Simulation summary

When Cd2SiTe4 (I-4) (start: r²SCAN) is calculated with G₀W₀@r2SCAN, the smallest vertical quasi-particle gap at the G₀W₀ level with an r²SCAN reference is 2.10 eV and the Eg,dir − Eg (G0W0 on r2SCAN) is 0.00 eV. When B₂CaIr₂Rh (Cmmm) is calculated with r2SCAN, the Vzz(Ca) is 5.00 ×10²¹ V/m², the asymmetry parameter η of the Ca EFG tensor is 0.19, the magnitude of CQ(Ca) is 4.93 MHz and the highest-frequency Ca NQR line is 1.05 MHz. We ran optPBE-vdW on HfS₂Se₂V (Cm) and found that its magnetic moment is 0.18 Bohr magnetons per atom. We ran r2SCAN+rVV10 on NiAl(110) on TaN(10−11) (ε-TaN structure) and found that its work of separation is 2.76 J/m², its W_adh (upper limit 2 × metal surface energy) is 2.76 J/m², its contact angle is 68 deg and its film–substrate separation is 1.55 Å. We ran r2SCAN-L on Ni₄RhTa (F-43m) and found that its theoretical band gap Eg is 0.00 eV. When an antimony vacancy defect (v_Sb) in Sb₃ScTe₆ (R-3m) is calculated with r2SCAN+rVV10 with HSE06 band edges, the transition level ε(1+/3−) measured from the VBM is 0.36 eV and the transition level ε(1+/3−) measured down from the CBM is 0.62 eV. We ran r2SCAN+rVV10 on kesterite Cu₂S₄SnZn and found that its magnetic moment is 0.00 Bohr magnetons per atom. We ran HSE06 on a cadmium dopant on a gallium site adjacent to a fluorine dopant on a nitrogen site (Cd_Ga–F_N) in wurtzite GaN and found that its binding energy Eb for Cd_Ga¹⁻ + F_N²⁺ -> (Cd_Ga-F_N)¹⁺ (energy released on pairing) is 1.58 eV and its binding energy Eb for Cd_Ga¹⁻ + F_N⁰ -> (Cd_Ga-F_N)¹⁻ (energy released on pairing) is 0.79 eV. When a neutral yttrium vacancy defect (v_Y) (site 2 of 3) in Se₃Y₂ (C2/m) (30-atom cell) is calculated with PBEsol, the theoretical largest spacing between adjacent energy levels near the Fermi level is 1.237 eV and the theoretical E_LUMO − E_HOMO is 0.000 eV. We ran GW (G₀W₀@HSE06) on MgSe₂Te₂Zn₃ (Cmm2) and found that its theoretical band gap Eg is 2.55 eV. When AgGeLaSr (F-43m) is calculated with MACE-MPA-0 (machine-learned potential), the G_Hill is 22.95 GPa, the E_Hill is 58.64 GPa, the elastic constant C11 is 72.07 GPa, the elastic constant C12 is 29.82 GPa, the elastic constant C44 is 24.26 GPa and the polycrystalline Poisson's ratio ν (Hill average) is 0.277. When Cs₂KO₅Pu (Immm) is calculated with r2SCAN shifted to the HSE06 gap, the direct-transition absorption onset at α = 1 × 10⁴ cm⁻¹ is 3.35 eV, the theoretical E_onset − Eg is 0.22 eV, the direct-transition absorption onset at α = 10 × 10⁴ cm⁻¹ is 3.47 eV, the absorption coefficient at 589 nm from direct transitions is 0.00 per μm and the ideal PCE at 0.5 μm absorber thickness (direct transitions only) is 2.0 %. When Mg₃SrZn₂ (P6/mmm) is calculated with r2SCAN, the Sr 4d partial density of states at the Fermi level per eV per Sr atom is 0.80 and the Zn 3d partial density of states at the Fermi level per eV per Zn atom is 0.004. When AgO₃Se (P2₁/m) is calculated with HISS, the volume is 12.4 Å^3/atom. When MoRuTaW (P4mm) is calculated with r2SCAN, the volume is 15.7 Å^3/atom. When NdO₄Sb (P2₁/c) is calculated with r2SCAN (remark: 4f levels left out), the ΔE_hull is 0.0 meV per atom, the calculated density is 6.85 g/cc and the formation energy with SOC is -2.543 eV per atom.